Computed values

Zr₆Al₂GaN₃ [C2/m] by r²SCAN -> average nearest-neighbor distance around Ga (CN = 12) 3.102 angstrom, average nearest-neighbor distance around Al (CN = 12) 3.104 angstrom